DFT results

Crystal	Symmetry	Functional	Remark	Result
intermetallic Ni₃Ag	Pm-3m	rSCAN	another spin order may be lower	magnetic moment per formula unit 1.60 μB
intermetallic ZrRhCo₄	F-43m	DFT-PBEsol	-	magnetic moment per formula unit 6.24 μB
Cs₄AgCl₅ (cesium silver chloride)	C2	r²SCAN+rVV10	-	total magnetic moment per formula unit 0.00 μB
intermetallic Co₃Pd₅	Pmm2	DFT-HSE06	doubtful: the cell isn't fully relaxed; another spin order may be lower	total spin moment per formula unit 7.99 μB
LiCrV₃O₅ (lithium chromium vanadium oxide)	P2₁/m	r²SCAN+U	-	magnetic moment 0.00 μB/formula unit
beta-ditantalum hydride	-	DFT-r2SCAN	-	total magnetic moment 0.00 μB/formula unit
KVO₂ (potassium vanadium oxide)	C2/m	r²SCAN+U	-	total magnetic moment per formula unit 0.00 μB
Cs₂CuAlCl₂F₄	P2₁/m	DFT-HSE06	-	magnetic moment 0.00 μB per formula unit
Cr2O3F3	R3	r²SCAN+U	the magnetic order is undecided	total spin moment 3.00 μB/formula unit
Cu₂MnO₂F	P-1	PBE+U	another spin order may be lower	total spin moment 4.00 μB/formula unit
Sr₂BiSb₂ (strontium bismuth antimonide)	I4/mmm	DFT-r2SCAN	-	net magnetic moment 0.00 μB/formula unit
Li₆Mg₃CrGe₂O₁₂	P1	r²SCAN+U	the magnetic order is undecided	magnetic moment 2.00 μB per formula unit